compound & space group & case & method & remark & result \\
\hline
CsInBr₂ & R3̄m, rhombohedral & biaxial ε∥ = +0.75%, (0001) plane & r²SCAN & - & lowest optical phonon frequency at Γ (imaginary shown as negative) 21.66 1/cm; relative permittivity εr (electronic contribution, averaged over directions) 3.422; directionally averaged long-wavelength refractive index 1.850; signed birefringence (nε − nω) -0.096 \\
Ca₇NbSi₂N₉ & P2₁/m, monoclinic & mobile holes (h⁺) & HSE06 with spin–orbit coupling & - & maximum PF/τ at room temperature 11 ×10¹⁰ W/(m K² s); maximum PF/τ at 600 K 20 ×10¹⁰ W/(m K² s); maximum PF/τ at 900 K 23 ×10¹⁰ W/(m K² s) \\
Ca₄Hf₄O₁₁ & Pm, monoclinic & - & r2SCAN with spin–orbit coupling & The undoped crystal's own electrons and holes change the coefficient by 10 μV/K or more up to 10¹⁸ per cm³ at 900 K, and the second set's often at heavier doping and lower temperature too. Those values hang on the gap, and on giving electrons and holes the same relaxation time. r2SCAN usually makes a gap too narrow. HSE06 gives these bands a gap of 1.52 eV & σ/τ (undoped, best-conducting axis, 600 K) 0.00078 ×10¹⁸ per Ω m s; σ/τ (undoped, best-conducting axis, 900 K) 0.026 ×10¹⁸ per Ω m s; intrinsic conductivity per relaxation time σ/τ at 600 K along the second most conductive axis 0.00065 ×10¹⁸ per Ω m s; intrinsic conductivity per relaxation time σ/τ at 900 K along the second most conductive axis 0.025 ×10¹⁸ per Ω m s; σ3/τ (undoped, 600 K) 0.00023 ×10¹⁸ per Ω m s; σ3/τ (undoped, 900 K) 0.0083 ×10¹⁸ per Ω m s \\
LaGa2Al2 & I4/mmm & - & r²SCAN & - & EPC constant λ 0.50; Σλ_ν/λ for the three lowest phonon branches (ν = 1–3) 32 %; superconducting transition temperature 1.1 K; anisotropic superconducting transition temperature 1.1 K; superconducting transition temperature from the McMillan formula 1.3 K; Tc (Allen-Dynes) 1.3 K \\